Calculated properties

Task: estimate the SevenNet-l3i5 (machine-learned potential) result for Cs3Rb3O2Br2 (No. 69).
Answer: unit-cell volume (40 atoms) 1518 Å³

Q: What does r²SCAN give for LaOsN3 (No. 167)?
A: The unit cell volume (hexagonal axes) is 362.4 Å³ and the number of atoms in the cell is 30.

Q: What does GGA-PBEsol give for CaNi2O5 (No. 59) (remark: doubtful)?
A: The conventional cell volume is 202.7 Å³ and the number of atoms in the cell is 16.

Task: estimate the r²SCAN result for YNiB2 (Cmcm).
Answer: conventional cell volume (16 atoms) 185.4 Å³ and volume per atom 11.59 Å³